First-principles data

Ca2PbI6 [R-3m]; optB86b-vdW; net moment 0.00 μB per formula unit
Li2HfI6 [P312]; r2SCAN+rVV10; net moment 0.00 μB per formula unit
hexagonal iron germanide [P6/mmm]; GGA-PBEsol (remark: other calculations of this phase find no net moment); net moment 1.29 μB per formula unit
AlCl3F6 [R-3]; HSE; net moment 0.00 μB per formula unit